Task: estimate the hybrid DFT (HSE06) result for neutral V(In) in Rh2PtIn (I4/mmm) (32-atom supercell).
Answer: density of electronic states g(E) within roughly 0.4 eV on either side of the Fermi level 0.788 states/eV per atom

Q: What does optB88-vdW give for Cd3ZnSeTe3 (R3m) ((10-10) biaxial strain, ε = -0.75%)?
A: The strain energy is 0.701 meV per atom and the avg. in-plane stress (+ = tension) is -0.464 GPa.

Q: What does DFT (r2SCAN) give for IrPt (P4/nmm)?
A: The N(EF) including spin-orbit coupling is 0.97 per eV per atom and the cohesive energy Ec including the spin-orbit interaction is 5.75 eV atom⁻¹.

Task: estimate the r2SCAN+rVV10 result for CuSn2As3 (Cc) (calculated at 300 K) (remark: metallic, and in good metals electrons carry most of the heat; the lattice part leaves out scattering by electrons, so may be too high).
Answer: phonon thermal conductivity in the a direction inside one 100 nm grain 5.0 W/mK, κL ∥ b (within one 100 nm grain) 4.7 W/mK and c-axis lattice thermal conductivity of a single 100 nm grain 5.1 W/mK

Task: estimate the DFT (r2SCAN) result for Ag3GeF6 (Pnnm).
Answer: elastic stiffness constant C44 7.5 GPa, elastic stiffness constant C55 23.4 GPa and elastic stiffness constant C66 3.7 GPa

Q: What does DFT (r2SCAN) give for K4ScNp3O12 (Im-3m)?
A: The separation of the two highest valence bands in the VBM spin channel is 0.51 eV.

Task: estimate the DFT (r2SCAN) result for Y2MgAu4Al3 (P-4m2).
Answer: bandwidth of hyperbolic dispersion 0.00 eV and mean ε2 over 800–2500 nm (interband only, no Drude term) 33

Task: estimate the DFT (r2SCAN) result for BaSr3Ge2 (Pmc21) (calculated at 300 K).
Answer: phonon thermal conductivity along the a axis 0.92 W/mK, κL along b 0.91 W/mK and κL,c 0.82 W/mK